crystal & method & remark & result \\
\hline
Fm-3m Ir(111) grown on R-3m Ca$_2$PI(0001), coincidence cell 2 & r2SCAN+rVV10 & this method failed a lab check: work of separation & interfacial work of separation 0.611 J m⁻² \\
interface between V(110) and anti-CdI2-structured Nb$_2$C(0001) & r2SCAN+rVV10 & - & interfacial work of separation 5.13 J m⁻²; min(W$_{sep}$, 2γ_metal) 5.13 J m⁻²; contact angle 40.9 deg; separation between the metal and substrate slabs 2.39 Å \\
P63/mmc Ti3Al(0001) on Pbam Ru5Si3(100) & r2SCAN+rVV10 & - & interfacial work of separation 5.16 J m⁻²; shortest distance across the interface 2.30 Å; CPD -0.30 eV \\
Fm-3m PaAs(100) grown on Pm-3m MgAg(100) & r2SCAN+rVV10 & - & interfacial work of separation 1.58 J m⁻²; shortest distance across the interface 2.57 Å; CPD -0.97 eV \\
Fm-3m NaBr(100) grown on I-42d CdGeAs$_2$(110), coincidence cell 4 & r2SCAN+rVV10 & - & interfacial work of separation 0.251 J m⁻²; shortest distance across the interface 2.92 Å; interface dipole Δ -0.307 eV \\
I-42d CuPN2(110) on P63/mmc WSe2(0001), fit 2 & r2SCAN+rVV10 & - & interfacial work of separation 0.434 J m⁻²; shortest distance across the interface 2.69 Å; interface dipole Δ 0.434 eV \\
interface between RuAl(110) and SiC(110) (zinc blende type) & r2SCAN+rVV10 & this method failed its lab check & interfacial work of separation 3.79 J m⁻²; min(W$_{sep}$, 2γ_metal) 3.79 J m⁻²; contact angle 66 deg \\
P6$_3$/mmc Ti(0001) grown on P6/mmm LaGa$_2$(0001) & r2SCAN+rVV10 & - & interfacial work of separation 3.59 J m⁻²; shortest distance across the interface 2.62 Å; CPD 0.476 eV \\